CdScSe2 (P4/mmm) by r²SCAN => unit-cell volume (Z = 1) 88.96 Å³, volume per atom 22.24 Å³
K2NaLiTe2 (P-4m2) by HSE => unit-cell volume (6 atoms) 196.9 Å³
In2Ga2AlAs2P3 (Cm) by r²SCAN => unit-cell volume 466.6 Å³, number of formula units Z 2
L21 Ni2NbGa by r²SCAN => unit-cell volume (Z = 4) 208.8 Å³, volume per atom 13.05 Å³
ScYO3 (Cm) by GGA-PBEsol => unit-cell volume 265.8 Å³, number of atoms in the cell 20, volume per atom 13.29 Å³
Ag2HgSiSeTe3 (P1) by GGA-PBEsol => unit-cell volume (Z = 2) 461.8 Å³
Au3SbS3 (R3c) by r2SCAN+rVV10 => unit-cell volume (hexagonal axes) 922.3 Å³, number of formula units Z 6
Ga4NAs3 (Pmm2) by HSE => unit-cell volume 156.0 Å³, number of formula units Z 1
TiAgZnGa (P4mm) by optB86b-vdW => unit-cell volume (Z = 1) 62.55 Å³, volume per atom 15.64 Å³
ZrAgIn (F-43m) by PET-MAD-S 1.6 (machine-learned potential) => unit-cell volume (12 atoms) 274.1 Å³, volume per atom 22.84 Å³
SrGaSn (P6_3/mmc) by GGA-PBE => unit-cell volume (12 atoms) 348.7 Å³, volume per atom 29.06 Å³
SrAu6Si (R-3m) by GGA-PBEsol => unit-cell volume (hexagonal axes) 504.1 Å³, number of atoms in the cell 24, volume per atom 21.00 Å³
Hf2TcGa2 (Pbam) by r²SCAN => unit-cell volume 171.6 Å³, number of formula units Z 2
Fe6CoPt12 (R-3) by r²SCAN => unit-cell volume (hexagonal axes, Z = 3) 819.1 Å³
Heusler LuPd2In (Fm-3m) by GGA-PBEsol => unit-cell volume 289.4 Å³, number of formula units Z 4, volume per atom 18.09 Å³
SiO2 (silica) (P6_222) by WC => unit-cell volume (Z = 3) 124.9 Å³
RbTaF6 (rubidium hexafluorotantalate) (R-3) by r²SCAN => unit-cell volume (hexagonal axes, Z = 3) 389.8 Å³
AlGa3P2As2 (Cm) by r²SCAN => unit-cell volume 344.1 Å³, number of formula units Z 2
CsRbClI (Cmm2) by GGA-PBEsol => unit-cell volume 299.4 Å³, number of atoms in the cell 8, volume per atom 37.42 Å³
RuFe3C4 (R3) by DFT-LDA => unit-cell volume (hexagonal axes, Z = 3) 205.6 Å³
Hf4InGa (C2/m) by vdW-DF3-opt1 => unit-cell volume 242.7 Å³, number of formula units Z 2
TaSiO4 (P3) by r²SCAN => unit-cell volume (Z = 6) 506.2 Å³
MoRu9 (P-6m2) by GGA-PBEsol => unit-cell volume (Z = 1) 135.2 Å³
Sc3Ni2ZnAl3 (P-6) by r²SCAN => unit-cell volume 146.5 Å³, number of atoms in the cell 9